DFT results

We ran r²SCAN + spin-orbit coupling on electrons in LiBH4 (Pnma) and found that its peak thermoelectric power factor per relaxation time at 300 K is 30 ×10¹⁰ W/(m K² s), its peak thermoelectric power factor per relaxation time at 600 K is 58 ×10¹⁰ W/(m K² s) and its peak thermoelectric power factor per relaxation time at 900 K is 66 ×10¹⁰ W/(m K² s). When LaV(PO4)2 (C2) (calculated at 600 K) is calculated with r²SCAN+U, the upper cut-off frequency enclosing 50% of the integrated spectral thermal conductivity κ(ω) for 100 nm grains is 100 1/cm and the upper cut-off frequency enclosing 90% of the integrated spectral thermal conductivity κ(ω) for 100 nm grains is 529 1/cm. When SrMnSb2 (P4/nmm) (+0.75% biaxial strain in the (001) plane) is calculated with PBEsol+DMFT, the largest long-lived d-shell local moment in the paramagnetic state is 4.690 μB and the maximum equal-time d-shell moment is 4.726 μB. We ran r²SCAN+rVV10 with HSE06 band edges on Pr on Na's site in antifluorite Na2Se (Fm-3m) (in the growth that favours it most) (remark: further charges may be stable) and found that its defect formation enthalpy with the Fermi energy at midgap is -0.27 eV. When Sr2LuFeO6 (Fm-3m) is calculated with vdW-DF2, the E_form is -2.84 eV atom⁻¹. When Ag4MnCl6F (F-43m) is calculated with r²SCAN+U+rVV10, the unscreened plasma frequency is 0.66 eV, the vF,rms is 1.06 ×10⁵ m/s, the ρ0 × λ is 142 ×10⁻¹⁶ Ω m² and the transport spin polarization is 100 %. We ran r2SCAN on Pd2ZnBi (P4/mmm) and found that its interband contribution to ε2 at 3 eV is 10 and its interband contribution to ε2 at 5 eV is 7.2. When Ca3CuAu3 (C2/m) is calculated with r2SCAN, the Cu-site Vzz is 2.78 ×10²¹ V/m², the ηQ(Cu) is 0.10, the absolute value of the nuclear quadrupole coupling constant of copper is 14.8 MHz and the highest nuclear quadrupole resonance frequency of copper is 7.40 MHz. When HoPtSb (F-43m) is calculated with r²SCAN shifted to the HSE06 gap (remark: 4f levels left out), the refractive index in the long-wavelength limit is 4.01, the electronic contribution to the dielectric constant is 16.1, the RI at 589 nm is 4.77, the direct absorption onset at α = 1 μm⁻¹ is 0.79 eV, the computed absorption threshold measured from the band-gap energy is 0.06 eV and the direct absorption onset at α = 10 μm⁻¹ is 1.56 eV. We ran PBEsol on Cu3Sc2AlO6 (C2/m) and found that its average volume per atom is 11.7 Å^3/atom. We ran PBEsol on Nb2NiRu (Pmma) (superlattice with 4/4 periodicity) and found that its E_form is -0.15 eV atom⁻¹. We ran HSE06 on MgTiN2 (I4_1/amd) and found that its computed energy gap is 0.75 eV. We ran r²SCAN+U on Sr2Cu(OH)6 (P2_1/c) and found that its Cu 3d electron count per atom (filled states) is 9.2, its normalized first moment of the occupied Cu 3d projected density of states about the VBM is -3.11 eV, its O 2p electron count per atom (filled states) is 5.2, its normalized first moment of the occupied O 2p projected density of states about the VBM is -2.80 eV, its H 1s electron count per atom (filled states) is 0.3 and its normalized first moment of the occupied H 1s projected density of states about the VBM is -5.67 eV. When K2U2TiSe6 (C2/m) is calculated with r²SCAN+rVV10, the net magnetic moment μ is 0.55 μB/atom. We ran r2SCAN on Sc5Ru4Hg (P4/mmm) and found that its mean Sc Bader volume is 10.4 Å^3, its mean Ru Bader volume is 23.4 Å^3 and its mean Hg Bader volume is 27.6 Å^3. When Zn3Pb5Se4Te4 (Cm) is calculated with PBEsol, the computed Eg (direct) is 1.001 eV.